DFT results

| crystal | space group | method | elastic constant C33 [GPa] | elastic constant C44 [GPa] | Poisson's ratio (Hill average) | longitudinal speed of sound in a polycrystal [km/s] | transverse speed of sound in a polycrystal [km/s] | elastic Debye temperature [K] |
|---|---|---|---|---|---|---|---|---|
| Y2SeS | R3m | DFT-r2SCAN | 160.4 | 65.46 | 0.246 | 5.514 | 3.198 | 373.1 |